First-principles data

Within r2SCAN, the (100) surface of BaLaFeO4 (I4mm) is found to have a surface formation energy of 0.9 J/m2.